Calculated properties

crystal & symmetry & system & functional & remark & ΔH_f (E_F = E_VBM + E_g/2) [eV] \\
\hline
Cu2Al2TeS3 & No. 5 & F_{S} center, growth environment most conducive to this defect, lattice site 4c (0.25, 0.28, 0.74) & r²SCAN with HSE06 band edges & - & 1.74 \\
YMo2SbO9 & C2/c & O vacancy, site 8f at 0.08 0.01 0.9, in the growth that favours it most & r²SCAN with HSE06 band edges & - & 1.15 \\
Ag2Al2Se3S & No. 5 & F_{Se} center, 2a site (0, 0.71, 0), most favorable growth conditions for the defect & r²SCAN with HSE06 band edges & - & 1.65 \\
dolomite-type BaTi(BO3)2 & - & V_{O} center, Δμ at the growth limit of lowest defect ΔH_f & r²SCAN with HSE06 band edges & further charges may be stable; The perfect crystal gains by a distortion that a defect or a carrier set off in another calculation, so it is probably unstable at 0 K, and these numbers are for the undistorted form & -1.22 \\
LaGaOS2 & No. 57 & V_{Ga} center, Δμ at the growth limit of lowest defect ΔH_f & r²SCAN with HSE06 band edges & - & 0.75 \\
SnB2O3F2 & No. 157 & Be_{B} center, Δμ at the growth limit of lowest defect ΔH_f & r²SCAN+rVV10 with HSE06 band edges & further charges may be stable & -0.14 \\
BaZnO2 & No. 152 & V_{Zn} center, Δμ at the growth limit of lowest defect ΔH_f & r²SCAN with HSE06 band edges & further charges may be stable & 1.53 \\
orthorhombic ZnSiN2 & Pna21 & O on N's site, site 4a at 0.06 0.6 0.35, in the growth that favours it most & r²SCAN with HSE06 band edges & further charges may be stable & 0.48 \\
stannite Cu2ZnSnSe4 & - & V_{Zn} center, Δμ at the growth limit of lowest defect ΔH_f & r²SCAN with HSE06 band edges & further charges may be stable & 1.26 \\
Cu2InGaO4 & No. 164 & N_{O} center, Wyckoff 2d, x = 1/3, y = 2/3, z = 0.42, chemical potentials most favourable to this defect & r²SCAN with HSE06 band edges & further charges may be stable & 3.20 \\
B1 PbTe & - & V_{Pb} center, Δμ at the growth limit of lowest defect ΔH_f & r²SCAN+rVV10 with HSE06 band edges & further charges may be stable & 0.07 \\
SrSi7P10 & P1 & Li on Sr's site, in the growth that favours it most & r²SCAN with HSE06 band edges & - & 1.13 \\
2H-CuInO2 & - & C_{O} center, Δμ at the growth limit of lowest defect ΔH_f & r²SCAN with HSE06 band edges & - & 6.53 \\
KS2O3 & No. 9 & V_{S} center, 4a site (0.38, 0.14, 0.84), most favorable growth conditions for the defect & r²SCAN with HSE06 band edges & further charges may be stable & 0.52 \\
Bi2O2Se & No. 15 & H_{i} center, Δμ at the growth limit of lowest defect ΔH_f & r²SCAN+rVV10 with HSE06 band edges & - & 0.27 \\
AgBiP2S6 & P-1 & Bi vacancy, in the growth that favours it most & r²SCAN+rVV10 with HSE06 band edges & further charges may be stable & 1.10 \\
2H-MoSeS & - & Se_{i} center, Δμ at the growth limit of lowest defect ΔH_f & r²SCAN+rVV10 with HSE06 band edges & - & 3.81 \\
NaTa3O8 & Ibam & interstitial H, in the growth that favours it most & r²SCAN with HSE06 band edges & further charges may be stable & 0.30 \\
2H-MoSe2 & - & O_{Se} center, Δμ at the growth limit of lowest defect ΔH_f & r²SCAN+rVV10 with HSE06 band edges & - & 0.61 \\
CaTi2O5 & Pbam & N on O's site, site 4h at 0.16 0.07 0.5, in the growth that favours it most & r²SCAN with HSE06 band edges & further charges may be stable & 2.03 \\
PbIBr & No. 62 & I_{i} center, Δμ at the growth limit of lowest defect ΔH_f & r²SCAN+rVV10 with HSE06 band edges & further charges may be stable & 2.99 \\
wurtzite CdSe & No. 186 & Se_{Cd} center, Δμ at the growth limit of lowest defect ΔH_f & r²SCAN+rVV10 with HSE06 band edges & further charges may be stable & 1.47 \\
monoclinic InSe & C2/m & O on Se's site, in the growth that favours it most & r²SCAN+rVV10 with HSE06 band edges & - & 0.81 \\
zinc-blende CdS & No. 216 & V_{Cd} center, Δμ at the growth limit of lowest defect ΔH_f & r²SCAN with HSE06 band edges & further charges may be stable & 2.30 \\
TiSnO4 & No. 8 & V_{O} center, 2a site (0.12, 0, 0.78), most favorable growth conditions for the defect & r²SCAN with HSE06 band edges & further charges may be stable & -0.33 \\
BaAs2O6 & No. 15 & K_{Ba} center, Δμ at the growth limit of lowest defect ΔH_f & r²SCAN with HSE06 band edges & further charges may be stable & 0.34 \\
Bi4V2O11 & No. 2 & F_{O} center, 2i, frac. coords. 0.02 0.76 0.49, growth conditions minimizing the defect's E_form & r²SCAN with HSE06 band edges & further charges may be stable & -0.27 \\
PtOF2 & No. 29 & F_{O} center, host decomposition products as atomic reservoirs & r²SCAN+rVV10 with HSE06 band edges & - & 1.10 \\
AgZnGaTe3 & Cm, monoclinic & substitutional Ho on the Ag site, growth conditions most conducive to defect formation & r²SCAN+rVV10 with HSE06 band edges & further charges may be stable & 2.64 \\
CuIn2PS2 & No. 119 & V_{P} center, Δμ at the growth limit of lowest defect ΔH_f & r²SCAN with HSE06 band edges & - & 1.46 \\
Rb2Zn2AsP & No. 187 & O_{As} center, Δμ at the growth limit of lowest defect ΔH_f & r²SCAN+rVV10 with HSE06 band edges & further charges may be stable & 2.46 \\
Al4SbAs3 & P-43m & Al vacancy, in the growth that favours it most & r²SCAN+rVV10 with HSE06 band edges & further charges may be stable & 3.21 \\